We ran r2SCAN+rVV10 on CsNiThSe3 in P-1 and found that its hole effective mass at 2° from the a axis is 3.7 m₀ and its m_h* (17° from c*) is 12 m₀.